Crystal & Space group & System & Functional & Remark & Result \\
\hline
hexagonal Ru-Cu compound RuCu & P-6m2 & - & r2SCAN & - & resistivity–mean free path product in the basal plane 4.220 10⁻¹⁶ Ω m²; (ρλ)_c 6.280 10⁻¹⁶ Ω m² \\
CuMg3O4 & I4/mcm & - & r2SCAN & - & maximum spin polarization of the current over all directions 0.0 %; maximum altermagnetic splitting ΔE$_{max}$ 0.00 eV; average AM spin splitting 0.000 eV; altermagnetic (AM) stabilisation energy ΔE = min(E$_{non}$-AM) − min(E$_{AM}$) -27.9 meV per magnetic atom \\
LiNbO3-type magnesium metatitanate & - & temperature: 300 & r2SCAN & - & r2SCAN-BTE phonon thermal conductivity at 300 K, maximised over all directions 12.75 W/mK; lattice thermal conductivity along the least conductive direction at 300 K (BTE, r2SCAN) 12.22 W/mK; ratio of maximum to minimum directional lattice thermal conductivity at 300 K from the Boltzmann transport equation with the r2SCAN functional 1.04; isotropic average of the lattice thermal conductivity tensor at 300 K without isotopic disorder (phonon Boltzmann equation, r2SCAN meta-GGA) 12.73 W/mK; average relative linewidth ⟨Γ/ω⟩ at 300 K from the r2SCAN phonon Boltzmann equation 1.3 %; proportion of κ$_L$ due to wave-like phonon tunnelling at 300 K (Boltzmann equation, r2SCAN) 4 % \\
trigonal lithium calcium lanthanum nitride (LiCaLaN$_2$) & P3m1 & - & r2SCAN+rVV10 & without LO-TO splitting & top zone-centre optical mode 521 1/cm \\
hexagonal zirconium niobium boride (ZrNb$_2$B$_6$) & P6/mmm & - & PBE & - & shear elastic modulus 213 GPa; Young's modulus 507 GPa \\
rhombohedral Cl1 Li3 S4 Ta2 & R-3m & - & r2SCAN & - & ρ$_{calc}$ 5.79 g/cm³; energy above the convex hull of competing phases 11 meV atom⁻¹; atomization energy per atom 4.94 eV per atom \\
tetragonal Yb-Bi compound YbBi$_2$ & I4/mmm & - & r2SCAN+rVV10 & - & ρ$_{calc}$ 9.78 g/cm³; energy above the convex hull of competing phases 72 meV atom⁻¹; atomization energy per atom 3.03 eV per atom; N(E$_F$) 0.60 per eV per atom \\
hexagonal nickel monosulfide & - & uniaxially strained by -2.4% along [1-100] & PBEsol & - & EPC constant λ 0.756; conduction-electron mean free path at 300 K 3.110 nm \\
tetragonal I (iodine) & I4/mmm & - & r2SCAN+D3 & - & ΔE$_f$ 0.13 eV per atom \\
orthorhombic CuCl (cuprous chloride) & Cmme & - & r2SCAN+rVV10 & - & total magnetic moment per atom 0.00 μB/atom \\
tetragonal zinc nickel manganese fluoride (ZnNiMnF$_6$) & P4$_2$nm & - & r2SCAN+U & - & theoretical smallest direct gap 3.42 eV \\
half-Heusler VFeSb & - & at p = 6 GPa & r2SCAN & - & atomic volume 15.4 Å³/atom \\